DFT results

formula & symmetry & functional & result \\
\hline
MoTi$_3$Se$_6$ & No. 148 & PBEsol & volume 19 Å³ per atom \\
TiPtSn(110) (F-43m) on ZrO$_2$(110) (Fm-3m) & - & r2SCAN+rVV10 & work of separation 1.91 J/m²; shortest distance across 1.78 Å; interface dipole 1.78 eV \\